Calculated properties

crystal & symmetry & theory & result \\
\hline
Ti6CN & No. 163 & r²SCAN & Drude plasma frequency 1.8 eV; ⟨v_F²⟩^(1/2) 0.14 ×10⁶ m/s; ω_log 22 meV; ħω̄_2 31 meV; Eliashberg function moment 2∫ω α²F(ω) dω 780 meV²; energy below which phonons contribute 50% of the EPC constant λ 22 meV \\
Ba3Ho2Cu2PtO10 & C2/m & r²SCAN & square root of the per-axis mean-square displacement (MSD) of Ba at 0 K 0.037 Å; square root of the per-axis mean-square displacement (MSD) of Ho at 0 K 0.030 Å; square root of the per-axis mean-square displacement (MSD) of Cu at 0 K 0.039 Å; square root of the per-axis mean-square displacement (MSD) of Pt at 0 K 0.026 Å; square root of the per-axis mean-square displacement (MSD) of O at 0 K 0.058 Å \\